Calculated properties

PET-OMAD-S (machine-learned potential) gives wurtzite-derived Mg₂SbN₃ a unit cell volume of 325.6 Å³, a number of formula units Z of 4 and a volume per atom of 13.57 Å³.

r²SCAN predicts that ordered Ta₀.₅Nb₀.₅N (P3̄m1, No. 164) has a unit cell volume of 129.8 Å³, a number of atoms in the cell of 12 and a volume per atom of 10.82 Å³.

SOGGA gives NiPdPt₆Ge₄ (Pm, No. 6) (remark: doubtful: it relaxed to a cell whose proportions differ from the given one's by over 8%) a unit cell volume of 176.7 Å³, a number of atoms in the cell of 12 and a volume per atom of 14.73 Å³.

r2SCAN+rVV10 predicts that Li₂BaAs (Pmmn, No. 59) has a unit cell volume of 193.0 Å³ and a number of atoms in the cell of 8.

HSEsol gives MoPt2-type VPt2 (Immm) a unit cell volume of 85.08 Å³ and a number of atoms in the cell of 6.

r2SCAN+rVV10 gives cristobalite-like BPO₄ a unit cell volume (Z = 2) of 123.0 Å³ and a volume per atom of 10.25 Å³.

SevenNet-0 (machine-learned potential) predicts that tetragonal BaTiO₃ (P4mm, No. 99) has a unit cell volume (5 atoms) of 67.90 Å³ and a volume per atom of 13.58 Å³.

HSE predicts that RbH₂PO₄ (P1, No. 1) has a unit cell volume of 118.0 Å³ and a number of atoms in the cell of 8.